## RuLa2LiO6 (space group No. 148)
r²SCAN+rVV10 results
min(E_non-FM) − E_FM: -29 meV per magnetic atom